Calculated properties

| Formula | Symmetry | Method | Colour parameter L* | CIELAB a* (+ red, − green) | b* value | C* value in CIELAB color space |
|---|---|---|---|---|---|---|
| orthorhombic Sc₃RhInAl₂Ge₂ | No. 38 | r2SCAN | 75 | 0.00 | -2 | 2 |
| monoclinic Mg₃AuGa | No. 12 | r2SCAN | 89 | -3 | 1 | 3 |
| monoclinic La₃Rh₄Al₂ | No. 12 | r2SCAN | 78 | 0.00 | 1 | 1 |
| TiMnGe | P-62m | r2SCAN | 76 | 8 | 3 | 8 |
| rhombohedral KZrS₂ | No. 166 | r2SCAN | 43 | 3 | -22 | 22 |
| hexagonal Hf₄SiC₂As | No. 187 | r2SCAN | 75 | 3 | 2 | 4 |
| Sc4MgC2Te | P-6m2 | r2SCAN | 69 | -4 | 4 | 6 |
| La4CoBi | C2/c | r2SCAN | 76 | 1 | 1 | 1 |
| tetragonal ZrTa₄Mo₅ | No. 123 | r2SCAN | 77 | 2 | 3 | 3 |
| orthorhombic Ba₂GeN₂ | No. 64 | r2SCAN | 56 | -1 | -4 | 4 |
| orthorhombic CaAg₂Ga₅ | No. 71 | r2SCAN | 88 | 0.00 | 1 | 1 |
| tetragonal MoRh₆Pt | No. 123 | r2SCAN | 89 | 0.00 | 1 | 1 |
| orthorhombic BaCaAg₁₀ | No. 47 | r2SCAN | 90 | -1 | 6 | 6 |
| cubic La₃CoBi | No. 221 | r²SCAN+rVV10 | 72 | -1 | -2 | 2 |
| tetragonal NiPtGa₄ | No. 123 | r2SCAN | 78 | 11 | 9 | 14 |
| rhombohedral Ca₂Rh₂Zn₁₅ | No. 166 | r2SCAN | 85 | 2 | 2 | 3 |